Simulation summary

β-ZrNCl, 2D sheet, 1 layer by PBE+D3(BJ) => energy of cleavage 0.28 J/m^2
Bi2SSeTe [R3m], sheet, 1 layer by PET-OMat-S+D3(BJ) (machine-learned potential) => energy of cleavage 0.35 J/m^2
Sb2SeTe2 [R3m], sheet, 3 layers by rev-vdW-DF2 => energy of cleavage 0.44 J/m^2
Mo2SSe3 [P21/m], 2D sheet, 2 layers by PBE+D3(BJ) => energy of cleavage 0.54 J/m^2
ZrHfS4 [P21/m], 2D sheet, 1 layer by PET-OMat-S+D3(BJ) (machine-learned potential) => energy of cleavage 0.41 J/m^2
HfSTe [P3m1], 2D sheet, 2 layers by PBE+D3(BJ) => energy of cleavage 0.45 J/m^2
Si3H [P-3m1], 2D sheet, 2 layers by DFT (LDA) => energy of cleavage 0.15 J/m^2
ZrTe5 [Cmcm], 2D sheet, 2 layers by rev-vdW-DF2 (remark: doubtful) => energy of cleavage 0.27 J/m^2
MoSSe [P3m1], 2D sheet, 1 layer by r2SCAN+D3(BJ) => energy of cleavage 0.45 J/m^2
ZrHfS2Se2 [Cm], 2D sheet, 2 layers by PET-OMat-S+D3(BJ) (machine-learned potential) => energy of cleavage 0.44 J/m^2
NbMoSe4 [Cm], sheet, 1 layer by PBE+D3(BJ) => energy of cleavage 0.64 J/m^2
Ni3Cl5Br [Cm], 2D sheet, 2 layers by rev-vdW-DF2 => energy of cleavage 0.24 J/m^2
MgCdCl4 [P2/c], sheet, 1 layer by PBE+D3(BJ) => energy of cleavage 0.19 J/m^2
In2SeS [P-3m1], sheet, 1 layer by PBE+D3(BJ) => energy of cleavage 0.30 J/m^2
NbS2 [R-3m], 2D sheet, 2 layers by DFT (LDA) => energy of cleavage 0.26 J/m^2
CuI [P3m1], 2D sheet, 1 layer by DFT (LDA) => energy of cleavage 0.15 J/m^2
Hg2PI [R3m], 2D sheet, 1 layer by PBE+D3(BJ) => energy of cleavage 0.28 J/m^2
InGaSSe [R3m], sheet, 2 layers by PBE+D3(BJ) => energy of cleavage 0.31 J/m^2
NbSnS2Se2 [P2/m], sheet, 1 layer by PBE+D3(BJ) => energy of cleavage 0.44 J/m^2
Hf2S2SeTe [Pm], 2D sheet, 2 layers by r2SCAN+D3(BJ) => energy of cleavage 0.33 J/m^2
Sn2GeSe6 [P-31m], 2D sheet, 1 layer by PBEsol+D3(BJ) => energy of cleavage 0.59 J/m^2
Ni2P2As3F3 [Cm], 2D sheet, 1 layer by rev-vdW-DF2 => energy of cleavage 0.19 J/m^2
VS2 [P-3m1], 2D sheet, 1 layer by PBE+D3(BJ) => energy of cleavage 0.64 J/m^2
CdGeI4 [Pm], 2D sheet, 3 layers by PBE+D3(BJ) => energy of cleavage 0.22 J/m^2